Simulation summary

Ba₄Ru₃O₁₀ (No. 64) by r2SCANh -> unit cell volume (Z = 4) 998.2 Å³
SnGeSe₂ (No. 166) by PBEsol -> volume of the unit cell (hexagonal axes) 285.5 Å³, number of formula units Z 3
TiNbSnC (No. 187) by PBEsol -> unit cell volume (Z = 2) 119.5 Å³
chalcopyrite silver aluminum telluride by PET-OMAD-S (machine-learned potential) -> unit-cell volume 480.3 Å³, number of atoms in the cell 16